According to r2SCAN+rVV10, ScPdTe$_{3}$ (space group Cmcm) has a net magnetisation of 0.00 μB per formula unit. According to r2SCAN, BaNi2Sn2 (space group C2/m) has a net magnetisation of 0.00 μB per formula unit. According to r2SCAN, GaScN$_{2}$ (space group Pna2$_{1}$) has a net magnetisation of 0.00 μB per formula unit. At the r2SCAN level, Bi3AsO6 (space group P-1) shows a net magnetisation of 0.00 μB per formula unit. According to r2SCAN+rVV10, double perovskite ReBa$_{2}$LiO$_{6}$ has a net magnetisation of 0.00 μB per formula unit. According to r2SCAN, LiSiVO$_{5}$ (space group P2$_{1}$/m) has a net magnetisation of 0.00 μB per formula unit. According to PBEsol, Cu$_{2}$NiCo (space group P4mm) (remark: another spin order may be lower) has a net magnetisation of 2.02 μB per formula unit. According to PBE, Mn$_{2}$Re (space group P6$_{3}$/mmc) has a net magnetisation of 0.00 μB per formula unit.